1. α-TiNBr in Pmmn: HSE06+D3 unit-cell volume (Z = 2) 104.8 Å³
2. In₃Na₅O₄ in Cm, No. 8: rev-vdW-DF2 unit-cell volume (24 atoms) 518.9 Å³, volume per atom 21.62 Å³
3. AlB2-type CrB2 in P6/mmm: DFT (LDA) unit-cell volume (3 atoms) 21.46 Å³
4. LiNiFeF₆ in C2/m, No. 12: DFT-PBE unit-cell volume (36 atoms) 410.8 Å³, volume per atom 11.41 Å³
5. TaCuGe₂ in P4/nmm, No. 129: TM (remark: doubtful: the cell isn't fully relaxed) unit-cell volume 118.2 Å³, number of atoms in the cell 8
6. SrAg₂CuCl₆ in P1, No. 1: r2SCAN+rVV10 unit-cell volume 241.1 Å³, number of formula units Z 1
7. Nb₆CuAs₂ in P6̄2m, No. 189: AM05 unit-cell volume 146.8 Å³, number of atoms in the cell 9
8. LaNb₃O₉ in Cmcm, No. 63: DFT (r2SCAN) unit-cell volume (Z = 4) 699.4 Å³
9. HfBBr in P-3m1: r2SCAN+rVV10 unit-cell volume (6 atoms) 99.12 Å³
10. In₄Ga₄SSe₇ in P3m1, No. 156: DFT (LDA) unit-cell volume 402.5 Å³, number of formula units Z 1
11. Cu₂InAlS₄ in P3̄m1, No. 164: SevenNet-l3i5 (machine-learned potential) unit-cell volume 169.0 Å³, number of atoms in the cell 8
12. Na₂LiScCl₆ in Fm3̄m, No. 225: PET-OMat-S (machine-learned potential) unit-cell volume 991.4 Å³, number of atoms in the cell 40
13. SrAgSi3 in I4mm: PBEsol+D3(BJ) unit-cell volume (10 atoms) 185.0 Å³
14. γ-SrRh₂As₂: DFT (r2SCAN) unit-cell volume (Z = 2) 199.4 Å³, volume per atom 19.94 Å³
15. Na3TiPt4 in I-43m: DFT (r2SCAN) unit-cell volume (16 atoms) 257.3 Å³
16. SrPtNi₄ in P6̄m2, No. 187: DFT (r2SCAN) (remark: doubtful) unit-cell volume (Z = 1) 92.09 Å³
17. PbCd₂Br₆ in R3̄m, No. 166: r2SCAN+rVV10 unit-cell volume (hexagonal axes, Z = 3) 827.3 Å³
18. CaLu₃ in P6̄m2, No. 187: r2SCAN-L unit-cell volume (Z = 1) 125.3 Å³
19. alpha-NbO₂: MACE-MPA-0 (machine-learned potential) unit-cell volume 1174 Å³, number of atoms in the cell 96
20. Rb₂Al₂Se₃S in P1, No. 1: DFT-PBEsol unit-cell volume 241.8 Å³, number of formula units Z 1, volume per atom 30.22 Å³
21. BeZn2CdSe4 in P-42m: DFT-PBEsol unit-cell volume 177.3 Å³, number of atoms in the cell 8
22. Zn3PCl3 in Pm: WC unit-cell volume 167.6 Å³, number of atoms in the cell 7
23. CaHgGe in Pnma, No. 62: PET-MAD-S 1.6 (machine-learned potential) unit-cell volume (12 atoms) 279.6 Å³
24. Rb₂CuNbTe₄ in Pca2₁, No. 29: DFT (r2SCAN) unit-cell volume 1233 Å³, number of formula units Z 4